rhombohedral TaSr3As3O [R3m] / DFT-PBE / unit cell volume (hexagonal axes, 24 atoms): 629.3 Å³
orthorhombic W2TaZrSi2 [Fmm2] / r2SCAN+SOC / unit cell volume (24 atoms): 378.7 Å³ / volume per atom: 15.78 Å³
KTlCdHfS4 [I222] / DFT-PBEsol / volume of the unit cell (16 atoms): 392.0 Å³
tetragonal NbZrPb2O6 [P4/mmm] / TPSS / unit cell volume (10 atoms): 140.6 Å³
tetragonal NaPH2 (sodium dihydrogen phosphide) [P4_2/mnm] / DFT (r2SCAN) / unit cell volume (Z = 4): 293.8 Å³
Sr3RhCrO6 [R-3c] / PBE+U / volume of the conventional unit cell (hexagonal axes): 899.6 Å³ / number of atoms in the cell: 66
trigonal Mn3MgSe3Te [P3m1] / hybrid DFT (HSE06) (remark: not the ground state) / unit cell volume: 223.5 Å³ / number of atoms in the cell: 8
orthorhombic RhTiSi [Pnma] / DFT (LDA) / unit cell volume (12 atoms): 166.4 Å³ / volume per atom: 13.87 Å³
Lu6P2SbAs3 [Cm] / PET-OMat-S (machine-learned potential) / volume of the unit cell (Z = 2): 559.3 Å³
TaNb2Sb3 [Imm2] / hybrid DFT (HSE06) / volume of the conventional unit cell (24 atoms): 499.6 Å³
cubic Al2IrRh [Fm-3m] / PET-OMAD-S (machine-learned potential) / cell volume: 211.9 Å³ / number of atoms in the cell: 16
orthorhombic strontium zirconate [Pnma] / rigid-ion Morse (force field) / conventional cell volume: 280.5 Å³ / number of formula units Z: 4
cadmium cobaltite spinel / PBE+U / unit cell volume (Z = 8): 601.4 Å³
rhombohedral Bi2PbS4 [R-3m] / r2SCAN+rVV10 / unit cell volume (hexagonal axes, 21 atoms): 549.8 Å³ / volume per atom: 26.18 Å³
tetragonal PtAgNaH4 [I-4m2] / MACE-MPA-0 (machine-learned potential) / unit cell volume: 167.9 Å³ / number of formula units Z: 2
hexagonal InAg4Sm [P6_3mc] / DFT (r2SCAN) / unit cell volume (Z = 2): 244.7 Å³ / volume per atom: 20.39 Å³
cubic Ga2Y6O [Fm-3m] / AM05 / unit cell volume: 829.8 Å³ / number of formula units Z: 4 / volume per atom: 23.05 Å³
LuIrPo [F-43m] / r2SCAN+rVV10 / cell volume (12 atoms): 281.6 Å³ / volume per atom: 23.47 Å³
antifluorite potassium telluride / revTPSS / cell volume V (12 atoms): 558.2 Å³
rhombohedral Al2Se3 (aluminum selenide) [R3] / SevenNet-0 (machine-learned potential) / conventional cell volume (hexagonal axes): 765.5 Å³ / number of atoms in the cell: 30
tetragonal ZnFr2F5 [P4/mmm] / DFT (r2SCAN) / unit cell volume (Z = 1): 181.3 Å³
LaRu4P12 [Im-3] / DFT (r2SCAN) / cell volume V (Z = 2): 528.4 Å³
orthorhombic VTiW2O8 [Imm2] / DFT-PBEsol / volume of the unit cell (24 atoms): 253.2 Å³ / volume per atom: 10.55 Å³
Na5Ca2LaN2 [P3m1] / vdW-DF-cx / volume of the unit cell (10 atoms): 289.9 Å³